First-principles data

r2SCAN+U+rVV10 gives tetragonal Br4CoLiNa (space group I-4) an electrons per atom (filled shells, Co 3d) of 7.3, a band centre from the valence band top (filled shells, Co 3d) of -3.16 eV, an electrons per atom (filled shells, Br 4p) of 5.6 and a band centre from the valence band top (filled shells, Br 4p) of -1.47 eV.